{"formula": "LiIrF6", "sg": "R-3, No. 148", "xc": "RPBE", "remark": "other calculations of this phase find no net moment", "total magnetic moment [μB per formula unit]": 2.0}
{"formula": "PdAu2", "sg": "I4/mmm, No. 139", "xc": "r²SCAN", "total magnetic moment [μB per formula unit]": 0.00}
{"formula": "IrPtNiGa", "sg": "P4/nmm, No. 129", "xc": "HSE06", "remark": "another spin order may be lower", "total magnetic moment [μB per formula unit]": 1.61}
{"formula": "GeSiS4", "sg": "I-4, No. 82", "xc": "r²SCAN", "total magnetic moment [μB per formula unit]": 0.00}